r²SCAN gives LaCoSn3 (Cmmm) a ρλ product along the least favorable axis of 65.5 ×10⁻¹⁶ Ω m² and a spin polarization of the current of 31 %. r²SCAN gives NiAs-type CrTe (P63/mmc) a magnitude of m_s(Cr) with SOC of 3.86 μB, a magnitude of m_s(Te) with SOC of 0.15 μB and a net spin moment μ_S from a spin-orbit calculation of 4.00 μB per formula unit.